Calculated properties

Formula & Space group & Case & Functional & Remark & Result \\
\hline
CaLaCrSnO6 & Pc & - & r2SCAN+U and HSE06 & - & C11 293 GPa; C12 133 GPa; C13 122 GPa; C22 279 GPa; C23 109 GPa; C33 301 GPa \\
Y$_4$Bi$_2$SbAs & P2/m, no. 10 & - & r2SCAN+rVV10 & - & C46 18.9 GPa \\
Cs$_2$YbBr$_2$F$_2$ & I4/mmm, no. 139 & - & r2SCAN+rVV10 shifted to the HSE06 gap & - & long-wavelength refractive index 1.67; electronic contribution to the dielectric constant 2.78; refractive index at a wavelength of 589 nm 1.69; birefringence Δn at long wavelengths 0.046; birefringence (λ = 589 nm) 0.055; Abbe number 32 \\
SnPb3SSe3 & I4mm & - & DFT (PBEsol) & - & formation energy -0.5 eV/atom \\
TlCuNpSe$_3$ & Cmcm, no. 63 & - & r2SCAN+rVV10 & - & magnetization M 0.0 μB per atom \\
Li2AuCoO4 & Pm & - & mBEEF & - & magnetization M 0.0 μB per atom \\
Cs$_2$TiTe$_3$ & Cmcm, no. 63 & - & r2SCAN+rVV10 & - & main component V$_{zz}$ of the EFG tensor at Cs 6.08 ×10²¹ V/m²; Cs-site field-gradient asymmetry parameter 0.59; modulus of the cesium nuclear quadrupole coupling e²Qq/h 0.505 MHz; highest pure quadrupole resonance frequency of cesium 0.104 MHz; main component V$_{zz}$ of the EFG tensor at Ti -1.34 ×10²¹ V/m²; Ti-site field-gradient asymmetry parameter 0.61 \\
Ge4SbPTe4 & R3m & (10-17) surface & DFT (r2SCAN) & - & surface formation energy 0.3 J m⁻² \\
TaOs & Pmma, no. 51 & - & DFT (r2SCAN) & - & mean atomic volume 16 Å³ per atom \\
BaSr$_3$F$_8$ & Pm$\bar{3}$m, no. 221 & La incorporated on the Ba sublattice & r2SCAN with HSE06 band edges & further charges may be stable & number of unpaired spins in charge state +1 0.00; number of unpaired spins in charge state 0 1 \\
BaRhIn$_4$ & Cmcm, no. 63 & - & DFT (r2SCAN) & - & bare intraband plasma frequency ħω_p 3.99 eV; smallest principal value of unscreened ħω_p 3.22 eV; lowest plasmon energy 11.16 eV; negative of the ratio of the real to the imaginary part of the permittivity at 633 nm 0.67; solar energy absorption of an opaque layer 32 %; visible transmittance T$_{vis}$ at a film thickness of 10 nm 28 % \\
Fr2NaBiI6 & Fm-3m & - & hybrid DFT (HSE06) & - & calculated bandgap 3.0 eV \\
trigonal CsLiPbF₆ & P312, no. 149 & - & hybrid DFT (HSE06) & - & calculated direct gap E$_g$,dir 5.686 eV \\
Dy9B5S21 & R3 & - & DFT (r2SCAN) & - & formation energy -1.7 eV/atom \\
AgGeO(AsO$_4$) & C2/c, no. 15 & - & hybrid DFT (HSE06) & - & calculated bandgap 2.4 eV \\
zinc(II) oxide & - & Zn vacancy adjacent to S incorporated on the O sublattice & hybrid DFT (HSE06) & S_O–v_Zn can rearrange into a lower defect & pairing energy (positive if bound) for Fermi level in the middle of the gap 1.53 eV; pairing energy (positive if bound) for Fermi level at the conduction band minimum 0.69 eV; pairing energy (positive if bound) for neutral pair from neutral constituents 2.22 eV \\